Compound  Space group  Functional  Result
CsRbCd2Sb2  P4mm  DFT (r2SCAN)  cell volume 216.4 Å³; number of formula units Z 1
Pd-Tl compound Pd₇Tl  Fm3̄m, no. 225  DFT (PBEsol)  unit cell volume 489.8 Å³; number of formula units Z 4
strontium iron arsenide (Sr₁₄Fe₃As₁₂)  R3, no. 146  DFT (PBE)  volume of the conventional unit cell (hexagonal axes) 2541 Å³; number of formula units Z 3
lithium iron tin oxide (LiFeSnO₄)  Imma, no. 74  hybrid DFT (HSE06)  volume of the conventional unit cell 320.3 Å³; number of atoms in the cell 28; volume per atom 11.44 Å³
La11Ni4Ag9  Cmmm  DFT (r2SCAN)  unit cell volume 1199 Å³; number of atoms in the cell 48; volume per atom 24.97 Å³
Y6IrTe5  C2/m  r²SCAN+rVV10  unit cell volume 699.8 Å³; number of atoms in the cell 24
Ta₄BS₅  C2/m, no. 12  DFT (r2SCAN)  volume of the unit cell (20 atoms) 351.2 Å³
sodium magnesium phosphide (NaMgP)  P4/nmm, no. 129  DFT (PBE)  unit cell volume (Z = 2) 129.7 Å³